First-principles data

Calculations on Ta₃Se₄ (No. 12) with PET-OMat-S (machine-learned potential) yield a unit cell volume (Z = 2) of 279.9 Å³ and a volume per atom of 19.99 Å³.

With r2SCAN, we obtain for MgCd₄O₅ (No. 87) a unit cell volume of 249.6 Å³ and a number of formula units Z of 2.

Calculations on cubic SrZrO₃ with vdW-DF-C09 yield a unit cell volume of 70.92 Å³, a number of formula units Z of 1 and a volume per atom of 14.18 Å³.

With LDA, we obtain for ordered PbS₀.₅Se₀.₅ (No. 166) a unit cell volume (hexagonal axes) of 313.9 Å³, a number of atoms in the cell of 12 and a volume per atom of 26.16 Å³.